Simulation summary

Ag2BaInSn (space group #44) by r2SCAN meta-GGA -> magnitude of the In quadrupole coupling constant 91.5 MHz, position of the highest-frequency peak in the indium NQR spectrum 15.2 MHz, EFG V_zz (Sn) 6.00 ×10²¹ V/m², (V_xx − V_yy)/V_zz at the Sn site 0.49
LaAgAu4 (space group F-43m) by r2SCAN meta-GGA -> atomic volume 20.5 Å³ per atom
Au2GeSnSr (space group #44) by PET-OMat-S (machine-learned potential) -> Hill shear modulus 14.18 GPa, aggregate Young's modulus Y (VRH) 39.22 GPa, Poisson's ratio ν_H in the Hill approximation 0.383, polycrystalline P-wave velocity 2.839 km s⁻¹, v_t (polycrystal) 1.235 km s⁻¹, θ_D^el 143.9 K
sulvanite-type Cu3Te4V (space group #215) by r2SCAN+rVV10 -> atomic volume 25.1 Å³ per atom
Rb2VCl5 (space group Fmm2) by r2SCAN+U+rVV10 shifted to the HSE06 gap -> direct absorption edge (α = 1 μm⁻¹) 3.49 eV, theoretical offset of the absorption onset above the band gap 0.47 eV, direct absorption edge (α = 10 μm⁻¹) 4.92 eV, linear absorption coefficient (direct transitions, 589 nm) 0.00 per μm, ideal solar cell efficiency for a 0.5 μm thick absorber with direct absorption only 0.7 %
Hf3Co2Rh (space group P4/mmm) by r2SCAN meta-GGA -> Hf 5d partial density of states at the Fermi level per eV per Hf atom 0.61, Co 3d partial density of states at the Fermi level per eV per Co atom 0.17, Rh 4d partial density of states at the Fermi level per eV per Rh atom 0.47
TiZn6 (space group R-3m) by r2SCAN meta-GGA -> Zn–Zn nearest-neighbor distance 2.46 Å, distance between the nearest titanium and zinc atoms 2.72 Å
K2Ca(CO3)2 (space group R-3m), holes by HSE06 + SOC -> thermoelectric power at 600 K and a carrier density of 1e+18 cm⁻³ 731 μV/K, thermoelectric power at 600 K and a carrier density of 1e+19 cm⁻³ 532 μV/K, thermoelectric power at 600 K and a carrier density of 1e+20 cm⁻³ 336 μV/K, thermoelectric power at 600 K and a carrier density of 1e+21 cm⁻³ 155 μV/K